Q: What does r2SCAN+rVV10 give for the fcc Cu(100)/scheelite-type HfGeO<sub>4</sub>(001) interface?
A: The d<sub>min</sub> (film–substrate) is 2.06 Å and the interface dipole is 0.587 eV.

Q: What does r2SCAN+rVV10 give for the trigonal GeO<sub>2</sub>(10-11)/cubic RbH(110) interface?
A: The d<sub>min</sub> (film–substrate) is 0.984 Å.

Q: What does r2SCAN+rVV10 give for the hexagonal Zn(0001)/cubic Ag<sub>2</sub>O(110) interface?
A: The d<sub>min</sub> (film–substrate) is 1.91 Å and the interface dipole is 0.23 eV.

Task: estimate the r2SCAN+rVV10 result for the β′-TaRu(101)/monoclinic Nb<sub>2</sub>O<sub>5</sub>(100) interface.
Answer: d<sub>min</sub> (film–substrate) 1.99 Å and interface dipole -0.26 eV